DFT results

## Hf2SeS3 (space group P-3m1), at 300 K
r2SCAN+rVV10 results
frequency below which phonons contribute 50% of κ<sub>L</sub> in 100 nm grains: 55 cm^-1
frequency below which phonons contribute 90% of κ<sub>L</sub> in 100 nm grains: 118 cm^-1

## HfMn<sub>2</sub>Ge<sub>4</sub>O<sub>12</sub> (space group P4/nbm)
r2SCAN+U results
abs(C<sub>Q</sub>) for Hf: 1308 MHz
highest zero-field quadrupole resonance frequency of the Hf nuclei: 280 MHz
principal EFG component V<sub>zz</sub> at the Ge site: -7.91 ×10²¹ V/m²
asymmetry parameter of the electric field gradient at Ge: 0.53
abs(C<sub>Q</sub>) for Ge: 37.5 MHz
highest zero-field quadrupole resonance frequency of the Ge nuclei: 6.10 MHz

## AlNiFeTa (space group F-43m)
r2SCAN results
distance between the nearest iron and aluminum atoms: 2.58 Å
distance between the nearest tantalum and iron atoms: 2.58 Å
distance between the nearest tantalum and nickel atoms: 2.58 Å

## YCa<sub>12</sub>Sr<sub>3</sub> (space group P4/mmm)
r2SCAN results
volume scaling exponent of the magnetic moment: 0.20
bulk modulus (K): 17.4 GPa

## Ni<sub>2</sub>Mn (space group Cmcm)
r2SCAN results
density of states at the Fermi energy: 0.55 per eV per atom

## Pd<sub>4</sub>Mg<sub>2</sub>ScCa (space group R-3m)
r2SCAN results
mean Bader basin volume V<sub>Bader</sub> of Ca: 12.4 Å³
mean Bader basin volume V<sub>Bader</sub> of Sc: 10.4 Å³
mean Bader basin volume V<sub>Bader</sub> of Mg: 6.3 Å³
mean Bader basin volume V<sub>Bader</sub> of Pd: 26.9 Å³

## Mo<sub>2</sub>VCsO<sub>8</sub> (space group P-3m1)
r2SCAN+U results
mean Bader basin volume V<sub>Bader</sub> of Cs: 35.5 Å³
mean Bader basin volume V<sub>Bader</sub> of V: 7.8 Å³
mean Bader basin volume V<sub>Bader</sub> of Mo: 11.6 Å³
mean Bader basin volume V<sub>Bader</sub> of O: 18.0 Å³

## Y<sub>3</sub>WO<sub>9</sub>B (space group P6<sub>3</sub>)
r2SCAN results
abs(C<sub>Q</sub>) for B: 2.71 MHz
highest zero-field quadrupole resonance frequency of the B nuclei: 1.35 MHz

## Mo3SSe4Te (space group Cm), -2.4% biaxial strain in the (100) plane
rVV10 results
lowest zone-centre optic mode frequency (negative when imaginary): 80.96 cm^-1

## Cd<sub>2</sub>HgSeS<sub>2</sub> (space group Cmc2<sub>1</sub>), Hg antisite on the Cd site (Hg<sub>Cd</sub>), at the allowed chemical potentials that minimize its formation energy
r2SCAN+rVV10 with HSE06 band edges results
midgap formation energy: 0.05 eV

## Rh<sub>3</sub>Ir (space group Pmmm), neutral Rh antisite on the Ir site (Rh<sub>Ir</sub>), 32 atoms/cell
r2SCAN+D3(BJ)-ATM results
average DOS within approximately ±0.4 eV of the Fermi level: 1.196 states/eV per atom

## GaSb/Al<sub>0.875</sub>Ga<sub>0.125</sub>As<sub>0.5</sub>Sb<sub>0.5</sub> heterojunction on GaSb(001)
HSE06+SOC results
conduction band step from GaSb to Al<sub>0.875</sub>Ga<sub>0.125</sub>As<sub>0.5</sub>Sb<sub>0.5</sub>: 0.122 eV
valence band step from Al<sub>0.875</sub>Ga<sub>0.125</sub>As<sub>0.5</sub>Sb<sub>0.5</sub> to GaSb: 0.547 eV
computed bandgap of GaSb: 0.589 eV
computed bandgap of Al<sub>0.875</sub>Ga<sub>0.125</sub>As<sub>0.5</sub>Sb<sub>0.5</sub>: 1.258 eV